Compound	Space group	System	measured	Theory	Calculated band gap [eV]
FeSbO₄ (ferric antimonate)	I4̄m2, #119	-	-	HSE06	4.0
Mg₂Nb₂VO₈	C2/c, #15	-	-	HSE06	2.0
Ba6Mo3O14	P3	-	-	r2SCAN+U	1.1
Bi₂ZnO₆	P4₂/mnm, #136	-	band gap = 1.8 eV (approximate, n-type conducting)	GW (G0W0 from HSE06)	0.9
BaSnCl₄	P4/mmm, #123	-	-	GAM	2.8
Y₃O₃Te	R3̄, #148	-	-	HSE06	0.4
KHBr₂	I4/mcm, #140	-	-	GW (G0W0 from r2SCAN)	6.9
VCr₅W₂	C2, #5	-	-	TM	0.0
C₄H₈N₄O₂	P1̄, #2	-	-	HSE06	4.9
Sb₃AsS₂Se₄	Cm, #8	-	-	HSEsol	0.6
Hf6Co16Si7	Fm-3m	-	-	r2SCAN	0.0
AgMoO₂(AsO₄)	P2₁2₁2₁, #19	-	-	HSE06	3.4
WNi₃	Pm3̄n, #223	-	-	HSE06	0.0
RbAcSe₂	P6₃/mmc, #194	on the lattice of RbAcTe2	-	DD-r2SCANH	3.9
C₁₇H₁₁BCl₂F₂N₂O₂	P1̄, #2	-	-	r2SCAN+rVV10	1.7
LiHgSBr	P3m1, #156	-	-	HSE06	1.2
Ru₂Pd₃Sb₅	P6₃/mmc, #194	no spin	-	r2SCAN+rVV10	0.0
GeAs₄S₇	P3̄m1, #164	-	-	HSE06+D3	0.8
Ba₃Al₂In₄	C2/m, #12	at 3 GPa	-	r2SCAN-L	0.0
ordered K₁.₅Li₀.₅HfS₃	C2/m, #12	-	-	HSE06	3.0
Na₂LaScSeS₃	Pm, #6	-1% biaxial strain in the (010) plane	-	r2SCAN50	5.3
Mg₂Rh₅B₄	Fmmm, #69	-	-	r2SCAN	0.0
C10H6Cu2N4	C2/c	-	-	HSE06	2.8
BaPdAuSn₂	P4/nmm, #129	-	-	r2SCAN	0.0
Mn₈Ge	I4/mmm, #139	-0.8% biaxial strain in the (001) plane	-	r2SCAN	0.0
Cu₃RuO₅	P2/m, #10	-	-	r2SCAN	0.0
Ag₃VS₄	P4̄3m, #215	-	-	HSE06	1.8
Ni₄Pd₄Pt	I4/mmm, #139	-	-	HSE06	0.0
HfO₂ (hafnium(IV) oxide)	C2/m, #12	-	HfO2 (phase not stated): band gap = 5.8 eV (approximate)	HSE06	6.6
vysotskite (PdS)	P42/m	-	band gap = 1.6 eV	r2SCAN+rVV10	0.2
weberite-type La3TaO7	Cmcm	-	band gap = 4.6 eV (orthorhombic weberite)	r2SCANh	4.9
CoAl₃O₆	Ia3̄, #206	-	-	HSE06	4.4